DFT results

| crystal | space group | functional | result |
|---|---|---|---|
| K2MgSnS4 | I-4 | r²SCAN+rVV10 shifted to the HSE06 gap | n(0) 2.03; ion-clamped dielectric constant 4.12; index of refraction at 589 nm 2.11; optical anisotropy Δn in the long-wavelength limit 0.095; birefringence at a wavelength of 589 nm 0.103; ν_d 16 |
| Ba4ZnPu3O12 | P-1, #2 | r²SCAN shifted to the HSE06 gap | n(0) 2.14; ion-clamped dielectric constant 4.57; index of refraction at 589 nm 2.25; optical anisotropy Δn in the long-wavelength limit 0.111; birefringence at a wavelength of 589 nm 0.198; direct absorption onset at α = 1 μm⁻¹ 2.55 eV |
| C15H11NO3S | P-1, #2 | r²SCAN+rVV10 shifted to the HSE06 gap | n(0) 1.81; ion-clamped dielectric constant 3.28; index of refraction at 589 nm 1.87; optical anisotropy Δn in the long-wavelength limit 0.233; birefringence at a wavelength of 589 nm 0.259; ν_d 18 |
| MnFeGaO4 | Imma | r²SCAN+U shifted to the HSE06 gap | n(0) 2.12; ion-clamped dielectric constant 4.48; index of refraction at 589 nm 2.25; optical anisotropy Δn in the long-wavelength limit 0.018; birefringence at a wavelength of 589 nm 0.046; direct absorption onset at α = 1 μm⁻¹ 2.46 eV |
| Ba2CuUS5 | Cmc2_1, #36 | r²SCAN+rVV10 shifted to the HSE06 gap | n(0) 2.56; ion-clamped dielectric constant 6.57; index of refraction at 589 nm 2.71; optical anisotropy Δn in the long-wavelength limit 0.275; birefringence at a wavelength of 589 nm 0.335; direct absorption onset at α = 1 μm⁻¹ 1.18 eV |
| Ag2FeGeS4 | I-42m | r²SCAN shifted to the HSE06 gap | n(0) 2.55; ion-clamped dielectric constant 6.53; index of refraction at 589 nm 2.93; optical anisotropy Δn in the long-wavelength limit 0.065; birefringence at a wavelength of 589 nm 0.195; direct absorption onset at α = 1 μm⁻¹ 2.17 eV |
| CaZnO2 | P3_121, #152 | r²SCAN shifted to the HSE06 gap | n(0) 1.84; ion-clamped dielectric constant 3.39; index of refraction at 589 nm 1.88; optical anisotropy Δn in the long-wavelength limit 0.004; birefringence at a wavelength of 589 nm 0.004; ν_d 30 |
| BaHo2ZnO5 | Pnma, #62 | r²SCAN shifted to the HSE06 gap | n(0) 1.98; ion-clamped dielectric constant 3.93; index of refraction at 589 nm 2.02; optical anisotropy Δn in the long-wavelength limit 0.016; birefringence at a wavelength of 589 nm 0.018; ν_d 43 |
| InSeI (indium selenoiodide) | P3m1, #156 | r²SCAN+rVV10 shifted to the HSE06 gap | n(0) 2.60; ion-clamped dielectric constant 6.74; index of refraction at 589 nm 2.86; optical anisotropy Δn in the long-wavelength limit 0.071; birefringence at a wavelength of 589 nm 0.047; direct absorption onset at α = 1 μm⁻¹ 2.55 eV |
| Sr2CdNpO6 | P2_1/c, #14 | r²SCAN shifted to the HSE06 gap | n(0) 2.03; ion-clamped dielectric constant 4.10; index of refraction at 589 nm 2.08; optical anisotropy Δn in the long-wavelength limit 0.016; birefringence at a wavelength of 589 nm 0.017; ν_d 27 |
| Cs2GeF6 (cesium hexafluorogermanate) | Fm-3m, #225 | r²SCAN shifted to the HSE06 gap | n(0) 1.44; ion-clamped dielectric constant 2.07; index of refraction at 589 nm 1.44; ν_d 98; direct absorption onset at α = 1 μm⁻¹ 9.16 eV; theoretical absorption onset relative to the band gap 0.41 eV |
| C14H18MgO | C2/c, #15 | r²SCAN+rVV10 shifted to the HSE06 gap | n(0) 1.72; ion-clamped dielectric constant 2.96; index of refraction at 589 nm 1.75; optical anisotropy Δn in the long-wavelength limit 0.130; birefringence at a wavelength of 589 nm 0.142; ν_d 36 |